First-principles data

Compound; Symmetry; Theory; Result
orthorhombic MnAlF₅; Cmcm; r2SCAN+U; "minimum Al–F interatomic distance 1.77 angstrom; minimum Mn–F interatomic distance 2.03 angstrom"
Cr4GeAsN2; P-6m2; r²SCAN; "minimum Cr–N interatomic distance 2.00 angstrom; minimum Cr–As interatomic distance 2.51 angstrom; minimum Cr–Ge interatomic distance 2.67 angstrom"